Computed values

Task: estimate the PBEsol+DMFT result for SrCo$_{2}$Ge$_{2}$ (space group No. 139).
Answer: γ 6.110 mJ/(mol K²)

Task: estimate the r2SCAN result for Ag$_{2}$InGa$_{3}$ (space group No. 166).
Answer: energy above the ground-state hull 134 meV atom⁻¹, E$_{coh}$ 2.67 eV/atom, total DOS at the Fermi energy 0.32 per eV per atom, unrenormalised electronic heat capacity coefficient 4.50 mJ/(mol K²) and crystal density 7.88 g/cm³

Q: What does PET-MAD, harmonic, at constant volume, on a structure that the potential relaxed and DFT didn't give for Pb2TiO6 (space group Pbcn)?
A: The harmonic heat capacity at 298 K by a learned potential is 177.3 J/(mol K).

Task: estimate the r2SCAN+rVV10 result for Sr$_{3}$La$_{2}$PuTe$_{6}$ (space group No. 12).
Answer: energy above the ground-state hull 38 meV atom⁻¹, E$_{coh}$ 4.59 eV/atom, total DOS at the Fermi energy 0.47 per eV per atom, unrenormalised electronic heat capacity coefficient 13.4 mJ/(mol K²), crystal density 6.16 g/cm³ and SOC-corrected formation energy -1.812 eV/atom

Task: estimate the PBEsol+DMFT result for the (100) surface of SrMn2C2 (space group I4/mmm) (3.5 Å film).
Answer: γ 67.10 mJ/(mol K²)

Q: What does r2SCAN give for CoNi$_{12}$Ga$_{3}$ (space group No. 123)?
A: The energy above the ground-state hull is 3 meV atom⁻¹, the E$_{coh}$ is 4.53 eV/atom, the total DOS at the Fermi energy is 0.57 per eV per atom, the unrenormalised electronic heat capacity coefficient is 21.4 mJ/(mol K²) and the crystal density is 9.21 g/cm³.

Task: estimate the r2SCAN+rVV10 result for NiV2Se5 (space group Cmcm).
Answer: energy above the ground-state hull 72 meV atom⁻¹, E$_{coh}$ 4.23 eV/atom, total DOS at the Fermi energy 0.22 per eV per atom, unrenormalised electronic heat capacity coefficient 4.24 mJ/(mol K²) and crystal density 5.70 g/cm³

Task: estimate the PET-MAD, harmonic, on a structure that the potential relaxed and DFT didn't result for Zn$_{2}$ZrO$_{4}$ (space group No. 7).
Answer: edge ratio ν$_{high}$/ν$_{low}$ of the lowest-lying vibrational band gap predicted by an ML potential (1 for a gapless spectrum) 1, MLIP zero-point energy E$_{ZPE}$ 63.7 meV atom⁻¹ and S$_{vib}$ (298 K, MLIP) 139.3 J/(mol K)

Q: What does r2SCAN give for MnPdAu$_{2}$ (space group No. 123)?
A: The energy above the ground-state hull is 51 meV atom⁻¹, the E$_{coh}$ is 3.84 eV/atom, the total DOS at the Fermi energy is 0.28 per eV per atom, the unrenormalised electronic heat capacity coefficient is 2.68 mJ/(mol K²), the crystal density is 14.09 g/cm³ and the SOC-corrected formation energy is -0.307 eV/atom.

Q: What does r2SCAN give for La2GdV2N6 (space group I4/mmm)?
A: The energy above the ground-state hull is 0.0 meV atom⁻¹, the E$_{coh}$ is 6.08 eV/atom, the total DOS at the Fermi energy is 0.28 per eV per atom, the unrenormalised electronic heat capacity coefficient is 7.3 mJ/(mol K²) and the crystal density is 7.05 g/cm³.

Task: estimate the r2SCAN result for MgTi$_{4}$S$_{8}$ (space group No. 166).
Answer: energy above the ground-state hull 28 meV atom⁻¹, E$_{coh}$ 4.95 eV/atom, total DOS at the Fermi energy 0.40 per eV per atom, unrenormalised electronic heat capacity coefficient 12.2 mJ/(mol K²) and crystal density 3.19 g/cm³

Task: estimate the r2SCAN+U result for MnAl2AsO8 (space group Cmmm).
Answer: constant-volume heat capacity at 50 K 7 J/(mol K), constant-volume heat capacity at 100 K 47 J/(mol K), constant-volume heat capacity at 200 K 142 J/(mol K), constant-volume heat capacity at 298 K 202 J/(mol K), constant-volume heat capacity at 600 K 269 J/(mol K) and constant-volume heat capacity at 1000 K 288 J/(mol K)

Q: What does r2SCAN give for Ta$_{2}$MnRh$_{9}$ (space group No. 123)?
A: The energy above the ground-state hull is 4 meV atom⁻¹, the E$_{coh}$ is 6.18 eV/atom, the total DOS at the Fermi energy is 0.71 per eV per atom, the unrenormalised electronic heat capacity coefficient is 20.2 mJ/(mol K²), the crystal density is 13.06 g/cm³ and the SOC-corrected formation energy is -0.503 eV/atom.

Q: What does r2SCAN give for a-Co$_{45}$B$_{22}$Fe$_{18}$Sc$_{15}$ (remark: a learned potential made the glass)?
A: The vibrational entropy at 300 K is 3.02 k_B per atom and the vibrational zero-point energy is 49.1 meV atom⁻¹.

Task: estimate the PBEsol+DMFT result for TiAu$_{5}$ (space group No. 65) (at 5 gigapascals).
Answer: γ 19.674 mJ/(mol K²)

Task: estimate the r2SCAN+rVV10 result for CmTc2O8 (space group P-3m1).
Answer: energy above the ground-state hull 0.0 meV atom⁻¹, E$_{coh}$ 5.62 eV/atom, total DOS at the Fermi energy 0.39 per eV per atom, unrenormalised electronic heat capacity coefficient 1.11 ×10⁻⁴ k_B/K per atom, crystal density 5.65 g/cm³ and net magnetic moment 8 μB per formula unit

Task: estimate the r2SCAN+DMFT at 600 K with a fixed double counting, paramagnetic result for H-phase Ti$_{2}$AlC.
Answer: paramagnetic DMFT band gap 0.0 eV, ratio of the DMFT effective mass to the band mass 1.11, Sommerfeld parameter γ per f.u. in dynamical mean-field theory (DMFT) 3.1 mJ/(mol K²), instantaneous local moment from dynamical mean-field theory 1.54 Bohr magnetons and long-time local moment from DMFT 0.07 Bohr magnetons
In experiments on it, the band gap is 0 eV (MAX phase, a metal, no gap) and the Sommerfeld coefficient is 4.6 mJ/(mol K²) (MAX phase, low-temperature heat capacity).

Q: What does r2SCAN give for YbAu$_{3}$Al$_{7}$ (space group No. 167)?
A: The energy above the ground-state hull is 10 meV atom⁻¹, the E$_{coh}$ is 3.92 eV/atom, the total DOS at the Fermi energy is 0.57 per eV per atom, the unrenormalised electronic heat capacity coefficient is 14.9 mJ/(mol K²), the crystal density is 8.05 g/cm³ and the SOC-corrected formation energy is -0.558 eV/atom.

Task: estimate the PBEsol+DMFT result for NiTi (space group P31m) (-2% uniaxial strain along [0001]).
Answer: γ 7.626 mJ/(mol K²)

Task: estimate the PBEsol+DMFT result for La2LuNiAl3Ge2 (space group Amm2) (+2% uniaxial strain along [010]).
Answer: γ 10.917 mJ/(mol K²)

Task: estimate the r2SCAN result for Be$_{2}$SnSiP$_{4}$ (space group No. 82).
Answer: constant-volume heat capacity at 50 K 20.8 J/(mol K), constant-volume heat capacity at 100 K 60.0 J/(mol K), constant-volume heat capacity at 200 K 123.2 J/(mol K), constant-volume heat capacity at 298 K 156.0 J/(mol K), constant-volume heat capacity at 600 K 187.2 J/(mol K) and constant-volume heat capacity at 1000 K 194.4 J/(mol K)

Task: estimate the r2SCAN result for BaCO$_{3}$ (barium carbonate) (space group No. 15).
Answer: constant-volume heat capacity at 50 K 27.0 J/(mol K), constant-volume heat capacity at 100 K 52.5 J/(mol K), constant-volume heat capacity at 200 K 71.5 J/(mol K), constant-volume heat capacity at 298 K 83.0 J/(mol K), constant-volume heat capacity at 600 K 104.5 J/(mol K) and constant-volume heat capacity at 1000 K 115.5 J/(mol K)
In experiments on BaCO3 (Pnma), the heat capacity is 85.35 J/(mol K) (298 K).

Task: estimate the r2SCAN+rVV10, harmonic result for Mg$_{4}$CdTe$_{5}$ (space group No. 156).
Answer: maximum phonon energy ħω_max (r²SCAN) 289 cm⁻¹, phonon entropy at 298 K calculated with r2SCAN 402 J/(mol K), r2SCAN most negative phonon frequency (0 if no imaginary modes) 0 cm⁻¹, mean vibration frequency of tellurium atoms with the r²SCAN meta-GGA 95 cm⁻¹ and mean force constant of Te (r2SCAN) 94 N/m

Q: What does r2SCAN give for V12FePt3 (space group Pmmm)?
A: The energy above the ground-state hull is 20 meV atom⁻¹, the E$_{coh}$ is 5.25 eV/atom, the total DOS at the Fermi energy is 0.85 per eV per atom, the unrenormalised electronic heat capacity coefficient is 31.8 mJ/(mol K²), the crystal density is 9.66 g/cm³ and the SOC-corrected formation energy is -0.401 eV/atom.